Computed values

DFT (r2SCAN) predicts that FeNiPt2 (space group P4/mmm, #123) has a bulk modulus B of 232 GPa. r2SCAN+U+rVV10 gives Br3Fe (space group Pnnm, #58) a computed direct gap E_g^dir of 1.34 eV.